{"compound": "C14 CrBe2", "method": "r²SCAN shifted to the HSE06 gap", "theoretical absorption onset energy minus bandgap [eV]": 0.19, "E_onset (direct absorption, α = 10/μm) [eV]": 1.33, "α_dir(589 nm) [per μm]": 28, "ideal solar cell efficiency for a 0.5 μm thick absorber with direct absorption only [%]": 26.5}